DFT results

orthorhombic Al5Ni2Ba (Immm) | DFT-r2SCAN | interband part of Im ε(ω) at a photon energy of 0.5 eV 40 | interband part of Im ε(ω) at a photon energy of 0.75 eV 44 | interband part of Im ε(ω) at a photon energy of 1 eV 31 | interband part of Im ε(ω) at a photon energy of 1.25 eV 24 | interband part of Im ε(ω) at a photon energy of 1.5 eV 21 | interband part of Im ε(ω) at a photon energy of 2 eV 14
orthorhombic InBa (Cmmm) | DFT-r2SCAN | interband part of Im ε(ω) at a photon energy of 3 eV 7.8 | interband part of Im ε(ω) at a photon energy of 5 eV 4.6
La2PdPt4Si3 (P-4m2) | DFT-r2SCAN | interband part of Im ε(ω) at a photon energy of 0.5 eV 66 | interband part of Im ε(ω) at a photon energy of 0.75 eV 32 | interband part of Im ε(ω) at a photon energy of 1 eV 29 | interband part of Im ε(ω) at a photon energy of 1.25 eV 22 | interband part of Im ε(ω) at a photon energy of 1.5 eV 17 | interband part of Im ε(ω) at a photon energy of 2 eV 15
tetragonal Ag2PrSi2 (I4/mmm) | DFT-r2SCAN | interband part of Im ε(ω) at a photon energy of 0.5 eV 20 | interband part of Im ε(ω) at a photon energy of 0.75 eV 28 | interband part of Im ε(ω) at a photon energy of 1 eV 24 | interband part of Im ε(ω) at a photon energy of 1.25 eV 22 | interband part of Im ε(ω) at a photon energy of 1.5 eV 22 | interband part of Im ε(ω) at a photon energy of 2 eV 14
orthorhombic Ga8Ir3Dy3 (Immm) | DFT-r2SCAN | interband part of Im ε(ω) at a photon energy of 3 eV 18 | interband part of Im ε(ω) at a photon energy of 5 eV 9.6
cubic ZrGe (Fm-3m) | DFT-r2SCAN | interband part of Im ε(ω) at a photon energy of 0.5 eV 45 | interband part of Im ε(ω) at a photon energy of 0.75 eV 34 | interband part of Im ε(ω) at a photon energy of 1 eV 28 | interband part of Im ε(ω) at a photon energy of 1.25 eV 25 | interband part of Im ε(ω) at a photon energy of 1.5 eV 23 | interband part of Im ε(ω) at a photon energy of 2 eV 20
Zr7Co2Pt2 (Imm2) | DFT-r2SCAN | interband part of Im ε(ω) at a photon energy of 3 eV 16 | interband part of Im ε(ω) at a photon energy of 5 eV 11
tetragonal Ga4ZrY (I-4m2) | DFT-r2SCAN | interband part of Im ε(ω) at a photon energy of 3 eV 16 | interband part of Im ε(ω) at a photon energy of 5 eV 14
monoclinic ScY5Se6 (C2/m) | DFT-r2SCAN | interband part of Im ε(ω) at a photon energy of 3 eV 1.2 | interband part of Im ε(ω) at a photon energy of 5 eV 6.3
rhombohedral PtLa2Te (R-3m) | r2SCAN+rVV10 | interband part of Im ε(ω) at a photon energy of 0.5 eV 44 | interband part of Im ε(ω) at a photon energy of 0.75 eV 21 | interband part of Im ε(ω) at a photon energy of 1 eV 18 | interband part of Im ε(ω) at a photon energy of 1.25 eV 11 | interband part of Im ε(ω) at a photon energy of 1.5 eV 9.6 | interband part of Im ε(ω) at a photon energy of 2 eV 3.5
FeNiPd (I4mm) | DFT-r2SCAN | interband part of Im ε(ω) at a photon energy of 3 eV 12 | interband part of Im ε(ω) at a photon energy of 5 eV 5.4
orthorhombic Au10Pt2Ca (Fmmm) | DFT-r2SCAN | interband part of Im ε(ω) at a photon energy of 0.5 eV 49 | interband part of Im ε(ω) at a photon energy of 0.75 eV 33 | interband part of Im ε(ω) at a photon energy of 1 eV 35 | interband part of Im ε(ω) at a photon energy of 1.25 eV 30 | interband part of Im ε(ω) at a photon energy of 1.5 eV 27 | interband part of Im ε(ω) at a photon energy of 2 eV 18
orthorhombic Sn4AuSb (Cmcm) | DFT-r2SCAN | interband part of Im ε(ω) at a photon energy of 3 eV 11 | interband part of Im ε(ω) at a photon energy of 5 eV 3.9
tetragonal Au2Pd6Hf (P42/mnm) | DFT-r2SCAN | interband part of Im ε(ω) at a photon energy of 0.5 eV 51 | interband part of Im ε(ω) at a photon energy of 0.75 eV 28 | interband part of Im ε(ω) at a photon energy of 1 eV 25 | interband part of Im ε(ω) at a photon energy of 1.25 eV 23 | interband part of Im ε(ω) at a photon energy of 1.5 eV 24 | interband part of Im ε(ω) at a photon energy of 2 eV 21
orthorhombic GaAg2MgBa (Imm2) | DFT-r2SCAN | interband part of Im ε(ω) at a photon energy of 0.5 eV 54 | interband part of Im ε(ω) at a photon energy of 0.75 eV 45 | interband part of Im ε(ω) at a photon energy of 1 eV 33 | interband part of Im ε(ω) at a photon energy of 1.25 eV 33 | interband part of Im ε(ω) at a photon energy of 1.5 eV 24 | interband part of Im ε(ω) at a photon energy of 2 eV 10
tetragonal ZnPtNiZr (I-4m2) | DFT-r2SCAN | interband part of Im ε(ω) at a photon energy of 3 eV 16 | interband part of Im ε(ω) at a photon energy of 5 eV 11
TiTaMo (Cm) | DFT-r2SCAN | interband part of Im ε(ω) at a photon energy of 3 eV 21 | interband part of Im ε(ω) at a photon energy of 5 eV 16
rhombohedral Sn8Sb3 (R-3m) | r2SCAN+rVV10 | interband part of Im ε(ω) at a photon energy of 3 eV 4.3 | interband part of Im ε(ω) at a photon energy of 5 eV 3.8
Cu4Au4In (I4/m) | DFT-r2SCAN | interband part of Im ε(ω) at a photon energy of 0.5 eV 117 | interband part of Im ε(ω) at a photon energy of 0.75 eV 61 | interband part of Im ε(ω) at a photon energy of 1 eV 31 | interband part of Im ε(ω) at a photon energy of 1.25 eV 20 | interband part of Im ε(ω) at a photon energy of 1.5 eV 9.4 | interband part of Im ε(ω) at a photon energy of 2 eV 7.3
orthorhombic Co2Ta3Zr (Fmm2) | DFT-r2SCAN | interband part of Im ε(ω) at a photon energy of 0.5 eV 126 | interband part of Im ε(ω) at a photon energy of 0.75 eV 72 | interband part of Im ε(ω) at a photon energy of 1 eV 49 | interband part of Im ε(ω) at a photon energy of 1.25 eV 42 | interband part of Im ε(ω) at a photon energy of 1.5 eV 39 | interband part of Im ε(ω) at a photon energy of 2 eV 27
hexagonal RhNiTa (P63/mmc) | DFT-r2SCAN | interband part of Im ε(ω) at a photon energy of 3 eV 25 | interband part of Im ε(ω) at a photon energy of 5 eV 13
tetragonal Ag2Pd5Sb (I4/mmm) | DFT-r2SCAN | interband part of Im ε(ω) at a photon energy of 3 eV 10 | interband part of Im ε(ω) at a photon energy of 5 eV 5.7
monoclinic Sc4GePTe2 (P2/m) | DFT-r2SCAN | interband part of Im ε(ω) at a photon energy of 3 eV 11 | interband part of Im ε(ω) at a photon energy of 5 eV 8.5
Mg4IrZn (I4/mcm) | DFT-r2SCAN | interband part of Im ε(ω) at a photon energy of 3 eV 10 | interband part of Im ε(ω) at a photon energy of 5 eV 3.5
orthorhombic AlMgB4 (Immm) | DFT-r2SCAN | interband part of Im ε(ω) at a photon energy of 3 eV 4.4 | interband part of Im ε(ω) at a photon energy of 5 eV 7.1
tetragonal Ga4Au8Ca (I4/mmm) | DFT-r2SCAN | interband part of Im ε(ω) at a photon energy of 3 eV 6.8 | interband part of Im ε(ω) at a photon energy of 5 eV 5.2
Pt5GaSi (P4/mmm) | DFT-r2SCAN | interband part of Im ε(ω) at a photon energy of 3 eV 16 | interband part of Im ε(ω) at a photon energy of 5 eV 7.4
Ca3Rh2 (R-3) | DFT-r2SCAN | interband part of Im ε(ω) at a photon energy of 0.5 eV 47 | interband part of Im ε(ω) at a photon energy of 0.75 eV 32 | interband part of Im ε(ω) at a photon energy of 1 eV 31 | interband part of Im ε(ω) at a photon energy of 1.25 eV 24 | interband part of Im ε(ω) at a photon energy of 1.5 eV 20 | interband part of Im ε(ω) at a photon energy of 2 eV 13
tetragonal Pt4TiLi3 (I4/mmm) | DFT-r2SCAN | interband part of Im ε(ω) at a photon energy of 3 eV 13 | interband part of Im ε(ω) at a photon energy of 5 eV 7.2
Sr3Ag2Sn (Cmmm) | DFT-r2SCAN | interband part of Im ε(ω) at a photon energy of 3 eV 7.2 | interband part of Im ε(ω) at a photon energy of 5 eV 4.0
W8Ru (I4/mmm) | DFT-r2SCAN | interband part of Im ε(ω) at a photon energy of 3 eV 21 | interband part of Im ε(ω) at a photon energy of 5 eV 17
tetragonal InPd14Ti (P4/mmm) | DFT-r2SCAN | interband part of Im ε(ω) at a photon energy of 0.5 eV 82 | interband part of Im ε(ω) at a photon energy of 0.75 eV 69 | interband part of Im ε(ω) at a photon energy of 1 eV 49 | interband part of Im ε(ω) at a photon energy of 1.25 eV 44 | interband part of Im ε(ω) at a photon energy of 1.5 eV 40 | interband part of Im ε(ω) at a photon energy of 2 eV 24